Calculated properties

| crystal | symmetry | method | result |
|---|---|---|---|
| CrTe2 | Pa-3, No. 205 | r²SCAN | conventional cell volume (Z = 4) 303.6 Å³ |
| anti-CdI2-type Ti2O | P-3m1 | LDA | conventional cell volume (3 atoms) 34.70 Å³ |